DFT results

FeB-type MnB, +1.5% uniaxial deformation along [010] / PBEsol / maximum first-shell B–neighbour separation r_max: 1.815 Å / average lateral strain: -0.402 %